First-principles data

With r2SCAN, we obtain for Ag2MgSiSeTe3 in Cm an elastic-constant Debye temperature TD of 182.3 K.
Calculations on ordered Cs0.5Rb0.5LaO2 in P-6m2, #187 with PBEsol yield an elastic-constant Debye temperature TD of 285.2 K.